DFT results

crystal; space group; functional; result
HfRh6SiP3; No. 174; r²SCAN; ρλ along the worst axis 57.0 ×10⁻¹⁶ Ω m²
SrVHTeO6; P21/c; r²SCAN; "average QTAIM atomic volume of Sr 17.1 Å³; average QTAIM atomic volume of V 7.6 Å³; average QTAIM atomic volume of H 1.6 Å³; average QTAIM atomic volume of Te 17.9 Å³; average QTAIM atomic volume of O 16.3 Å³"